Calculated properties

At the r2SCAN+rVV10 level, RbAg$_2$BiCl$_6$ (R3) shows a unit cell volume (hexagonal axes) of 834.9 Å³ and a number of atoms in the cell of 30. At the DFT-PBE level, Hf$_2$TaNbC$_4$ (P4/mmm) shows a unit cell volume of 94.66 Å³ and a number of atoms in the cell of 8. According to DFT-r2SCAN, BeThPO$_4$N (P2$_1$/c) has a unit cell volume of 368.6 Å³ and a number of formula units Z of 4. At the DFT-PBEsol level, NiAgCuAl (Pmmm) shows a unit cell volume of 51.90 Å³ and a number of atoms in the cell of 4. According to DFT-HSE06, Ga$_2$RuO$_6$ (Pna2$_1$) has a unit cell volume of 411.1 Å³, a number of atoms in the cell of 36 and a volume per atom of 11.42 Å³. According to DFT-PBE, Mg$_2$VB$_6$ (R-3m) has a unit cell volume (hexagonal axes, Z = 3) of 242.5 Å³ and a volume per atom of 8.980 Å³. According to DFT-PBE, InNaS (P4/mmm) has a unit cell volume of 83.82 Å³ and a number of formula units Z of 1. At the GFN1-xTB (tight binding) level, InGa$_3$Al$_2$As$_6$ (Pmm2) shows a unit cell volume (Z = 1) of 280.5 Å³. According to bond-order (force field), ZnTe (P6$_4$22) (remark: doubtful: it relaxed to a cell whose proportions differ from the given one's by over 8%) has a unit cell volume (Z = 3) of 147.8 Å³ and a volume per atom of 24.64 Å³. According to revPBE, ilmenite NaBiO$_3$ (R-3) has a unit cell volume (hexagonal axes) of 472.2 Å³ and a number of atoms in the cell of 30. According to DFT-r2SCAN, Y6Ni2Sn (Immm) has a unit cell volume (Z = 4) of 928.8 Å³ and a volume per atom of 25.80 Å³. At the DFT-PBEsol level, rock-salt HfN shows a unit cell volume (8 atoms) of 90.54 Å³.